| compound | symmetry | theory | result |
|---|---|---|---|
| W2Co2NiRh | C2 | r2SCAN+SOC | unit cell volume 151.8 Å³; number of formula units Z 2 |
| Co2Si | P-62m | r²SCAN | cell volume 99.53 Å³; number of atoms in the cell 9 |